Calculated properties

Task: estimate the HSE06 result for the vacancy–Si complex (V_Ge–Si_Ge) in alpha-quartz GeO2 (P3_121, no. 152) (remark: Si_Ge–v_Ge(0) has rearranged away from the named sites; the host may rearrange around Si_Ge–v_Ge(0); Si_Ge–v_Ge can rearrange into a lower defect; shallow levels aren't counted).
Answer: upper limit of the stable charge-state range 0 e

Task: estimate the r²SCAN result for Ba10Cu5O17 (P-1, no. 2).
Answer: C11 134 GPa, C12 55.8 GPa, C13 53.7 GPa, C22 144 GPa, C23 71.7 GPa and C33 141 GPa

Task: estimate the r²SCAN result for La4FeSb2S10 (Pbcm, no. 57).
Answer: hull distance 0.0 meV/atom, cohesive energy (E_coh) 4.88 eV per atom, calculated density 5.04 g/cc and formation energy E_f calculated with spin–orbit coupling (SOC) -1.641 eV per atom

Q: What does MACE-MPA-0 (machine-learned potential) give for TiWNbC3 (P3m1) (remark: without LO-TO splitting)?
A: The ω_max(Γ) is 635 cm^-1.

Q: What does r²SCAN give for Mg2MoPt9 (P4/mmm, no. 123)?
A: The zz component of the Mg electric-field-gradient tensor in its principal axis system is 0.09 ×10²¹ V/m², the ηQ(Mg) is 0.00, the magnitude of e²qQ/h at the Mg site is 0.447 MHz, the highest nuclear quadrupole resonance frequency of magnesium is 0.134 MHz and the ηQ(Mo) is 0.00.

Task: estimate the r²SCAN result for Ba2InTaO6 (Fm-3m) (at 600 K).
Answer: phonon frequency below which 50% of the heat is carried for a grain size of 100 nm 104 cm^-1 and phonon frequency below which 90% of the heat is carried for a grain size of 100 nm 307 cm^-1

Q: What does r²SCAN give for LiSr2Al(CN2)4 (C2/c, no. 15) (remark: elastically unstable)?
A: The calculated density is 2.70 g/cc.

Q: What does rVV10 give for ordered Al2Se1.5S1.5 (Cm, no. 8)?
A: The volume per atom is 22 Å^3/atom.